First-principles data

| Compound | Symmetry | experimental value | Functional | Result |
|---|---|---|---|---|
| TiAsS4 | P2/m | - | r²SCAN+rVV10 | energy above hull 99 meV/atom; cohesive energy 4.12 eV/atom; states at Fermi level 0.35 per eV per atom; unenhanced Sommerfeld coefficient 4.92 mJ/(mol K²); density 3.46 g/cm³ |
| Co3Ni7 | Amm2 | - | r2SCAN | energy above hull 11 meV/atom; cohesive energy 4.68 eV/atom; states at Fermi level 0.84 per eV per atom; unenhanced Sommerfeld coefficient 19.8 mJ/(mol K²); density 9.21 g/cm³ |
| Mn17Zr2 | Cm, No. 8 | - | r2SCAN | energy above hull 79 meV/atom; cohesive energy 3.46 eV/atom; states at Fermi level 0.66 per eV per atom; unenhanced Sommerfeld coefficient 29.8 mJ/(mol K²); density 6.34 g/cm³ |
| L10 GaTi | P4/mmm, No. 123 | - | r2SCAN | energy above hull 0.0 meV/atom; cohesive energy 4.29 eV/atom; states at Fermi level 0.61 per eV per atom; unenhanced Sommerfeld coefficient 2.88 mJ/(mol K²); density 6.33 g/cm³ |
| AsCr2 | P-62m, No. 189 | AsCr2 (tetragonal, P4/nmm): density 7.04 g/cm³ (298 K) | r2SCAN | energy above hull 89 meV/atom; cohesive energy 3.46 eV/atom; states at Fermi level 0.39 per eV per atom; unenhanced Sommerfeld coefficient 2.79 mJ/(mol K²); density 6.50 g/cm³ |
| NNaNbO | Pbcm, No. 57 | - | r2SCAN | energy above hull 92 meV/atom; cohesive energy 5.50 eV/atom; states at Fermi level 0.33 per eV per atom; unenhanced Sommerfeld coefficient 3.12 mJ/(mol K²); density 4.45 g/cm³ |
| Y2PtAgAl4 | Amm2 | - | r2SCAN | energy above hull 28 meV/atom; cohesive energy 4.65 eV/atom; states at Fermi level 0.26 per eV per atom; unenhanced Sommerfeld coefficient 4.88 mJ/(mol K²); density 6.38 g/cm³; formation energy with spin-orbit coupling -0.749 eV/atom |
| Al9Ca2Ir3 | Cmcm, No. 63 | - | r2SCAN | energy above hull 0.0 meV/atom; cohesive energy 4.94 eV/atom; states at Fermi level 0.33 per eV per atom; unenhanced Sommerfeld coefficient 10.8 mJ/(mol K²); density 6.33 g/cm³; formation energy with spin-orbit coupling -0.799 eV/atom |
| ILa5Sn3 | P6_3/mcm, No. 193 | - | r2SCAN | energy above hull 0.0 meV/atom; cohesive energy 4.43 eV/atom; states at Fermi level 0.41 per eV per atom; unenhanced Sommerfeld coefficient 8.82 mJ/(mol K²); density 6.57 g/cm³; formation energy with spin-orbit coupling -1.023 eV/atom |
| MnScSe3 | R-3, No. 148 | - | r2SCAN | energy above hull 96 meV/atom; cohesive energy 4.25 eV/atom; states at Fermi level 0.37 per eV per atom; unenhanced Sommerfeld coefficient 4.30 mJ/(mol K²); density 4.94 g/cm³ |
| MoSi3V12 | Pmmm, No. 47 | - | r2SCAN | energy above hull 25 meV/atom; cohesive energy 5.11 eV/atom; states at Fermi level 0.89 per eV per atom; unenhanced Sommerfeld coefficient 33.4 mJ/(mol K²); density 6.29 g/cm³ |
| PdPt4Ag4 | I4/mmm | - | r2SCAN | energy above hull 85 meV/atom; cohesive energy 4.25 eV/atom; states at Fermi level 0.57 per eV per atom; unenhanced Sommerfeld coefficient 12.06 mJ/(mol K²); density 15.17 g/cm³; formation energy with spin-orbit coupling 0.016 eV/atom |
| CuFe4Zr5 | P4/mmm, No. 123 | - | r2SCAN | energy above hull 105 meV/atom; cohesive energy 5.15 eV/atom; states at Fermi level 0.77 per eV per atom; unenhanced Sommerfeld coefficient 18.2 mJ/(mol K²); density 7.36 g/cm³ |
| MnNiRb2S4 | Fddd, No. 70 | - | r²SCAN+rVV10 | energy above hull 54 meV/atom; cohesive energy 3.77 eV/atom; states at Fermi level 0.35 per eV per atom; unenhanced Sommerfeld coefficient 6.56 mJ/(mol K²); density 3.37 g/cm³ |
| Ag2AuBa8N | P2/m, No. 10 | - | r2SCAN | energy above hull 66 meV/atom; cohesive energy 2.84 eV/atom; states at Fermi level 0.75 per eV per atom; unenhanced Sommerfeld coefficient 21.4 mJ/(mol K²); density 4.68 g/cm³; formation energy with spin-orbit coupling -0.319 eV/atom |
| Ti3Ni12Si | P4/mmm | - | r2SCAN | energy above hull 6 meV/atom; cohesive energy 5.11 eV/atom; states at Fermi level 0.11 per eV per atom; unenhanced Sommerfeld coefficient 4.2 mJ/(mol K²); density 8.17 g/cm³ |
| Ba3Rh2Bi4 | C2/m | - | r²SCAN+rVV10 | energy above hull 54 meV/atom; cohesive energy 3.91 eV/atom; states at Fermi level 0.45 per eV per atom; unenhanced Sommerfeld coefficient 9.54 mJ/(mol K²); density 8.56 g/cm³; formation energy with spin-orbit coupling -0.723 eV/atom |
| B12BaCa | Fm-3m, No. 225 | - | r2SCAN | energy above hull 9 meV/atom; cohesive energy 6.08 eV/atom; states at Fermi level 0.011 per eV per atom; unenhanced Sommerfeld coefficient 0.4 mJ/(mol K²); density 3.43 g/cm³ |
| MoNb4Rh | P2/m, No. 10 | - | r2SCAN | energy above hull 38 meV/atom; cohesive energy 6.35 eV/atom; states at Fermi level 0.78 per eV per atom; unenhanced Sommerfeld coefficient 11.10 mJ/(mol K²); density 9.39 g/cm³ |
| PPdZr | Pnma, No. 62 | - | r2SCAN | energy above hull 27 meV/atom; cohesive energy 5.55 eV/atom; states at Fermi level 0.45 per eV per atom; unenhanced Sommerfeld coefficient 3.18 mJ/(mol K²); density 7.95 g/cm³ |
| AuNaP | C2/m, No. 12 | - | r2SCAN | energy above hull 38 meV/atom; cohesive energy 3.05 eV/atom; states at Fermi level 0.05 per eV per atom; unenhanced Sommerfeld coefficient 0.36 mJ/(mol K²); density 6.43 g/cm³; formation energy with spin-orbit coupling -0.421 eV/atom |
| CuHgO4Pb | Imma, No. 74 | - | r2SCAN | energy above hull 43 meV/atom; cohesive energy 3.35 eV/atom; states at Fermi level 0.07 per eV per atom; unenhanced Sommerfeld coefficient 1.12 mJ/(mol K²); density 9.22 g/cm³; formation energy with spin-orbit coupling -0.670 eV/atom |
| Au4CaMg2Zn | R-3m, No. 166 | - | r2SCAN | energy above hull 71 meV/atom; cohesive energy 3.14 eV/atom; states at Fermi level 0.29 per eV per atom; unenhanced Sommerfeld coefficient 5.36 mJ/(mol K²); density 10.16 g/cm³; formation energy with spin-orbit coupling -0.558 eV/atom |
| Ga4Mg5Pd | P4/mmm, No. 123 | - | r2SCAN | energy above hull 55 meV/atom; cohesive energy 2.65 eV/atom; states at Fermi level 0.31 per eV per atom; unenhanced Sommerfeld coefficient 7.3 mJ/(mol K²); density 4.68 g/cm³ |